First-principles data

| formula | space group | theory | mean Li half-cell voltage on discharge to 1.5 V [V] | Li storage capacity down to 1.5 V [mAh/g] | volume change on Li uptake down to 1.5 V [%] |
|---|---|---|---|---|---|
| Al1 F7 Pb1 | Cmme, orthorhombic | r²SCAN+rVV10 | 3.82 | 292 | 33 |